First-principles data

## Ta<sub>5</sub>W<sub>3</sub> (P4/mmm, tetragonal), -2.4% axial strain along [001] at fixed cross-section
EAM (force field) results
E<sub>strain</sub>: 10.33 meV/atom
applied uniaxial stress (σ > 0 for tension): -8.155 GPa

## Zn<sub>2</sub>Co<sub>3</sub>IrS<sub>8</sub> (R-3m, rhombohedral)
DFT (r2SCAN) results
average volume per atom: 16.3 Å³ per atom